Calculated properties

formula  symmetry  theory  remark  adsorption energy of atomic hydrogen at the GGA-RPBE level [eV]  RPBE-calculated adsorption energy E_ads for CH3 [eV]  DFT-RPBE adsorption energy of atomic hydrogen minus that of CH3 [eV]
(1 0 3)-oriented NiCu2Zn3 surface  #123  RPBE  relaxed again to a volume 8% larger than its try's  -0.29  1.21  -1.50